Formula	Space group	Method	Result
TaMn2Pt	P4/mmm	r2SCAN meta-GGA	formation energy relative to the convex hull 98 meV/atom; cohesive energy 5.40 eV/atom; Fermi-level density of states 0.48 per eV per atom; γ_band 4.48 mJ/(mol K²); D_calc 13.75 g cm⁻³; formation energy with SOC -0.379 eV/atom
Ti4CN	P2_1/c	r2SCAN meta-GGA	formation energy relative to the convex hull 0.0 meV/atom; cohesive energy 6.30 eV/atom; Fermi-level density of states 0.53 per eV per atom; γ_band 7.44 mJ/(mol K²); D_calc 4.74 g cm⁻³